Crystal, Space group, Method, Remark, Result
monoclinic Hf8Pd11, C2/m, r2SCAN, -, magnetic moment 0.00 μB per formula unit
Na2CdCl4, Pbam, r2SCAN, -, total spin moment 0.00 μB per formula unit
SrMgZrVO6, F-43m, r2SCAN, another spin order may be lower, magnetic moment 1.0 μB/formula unit
triclinic Cu3O14V4Zn, P1, r2SCAN, -, total magnetic moment 1.00 μB per formula unit
orthorhombic Co7FeNi8, Fmmm, LDA, another spin order may be lower, magnetic moment per formula unit 19.44 μB
MnInCl2F, P4/mmm, r2SCAN+U, -, total spin moment per formula unit 0.00 μB
monoclinic CrSc2Te6Tl3, C2/m, r2SCAN+rVV10, -, net magnetisation 3.07 μB per formula unit
double perovskite barium indium niobate, -, r2SCAN, -, total spin moment 0.00 μB per formula unit
aurivilliusite (Hg2IO), -, r2SCAN, -, total spin moment per formula unit 0.00 μB
orthorhombic AlB4Sc, Pbam, r2SCAN, -, magnetic moment per formula unit 0.00 μB
monoclinic Au6PdTi, C2/m, r2SCAN, -, net magnetic moment per f.u. 0.47 μB
orthorhombic Hf2O9Ta2, Pma2, r2SCAN, -, total spin moment 0.00 μB per formula unit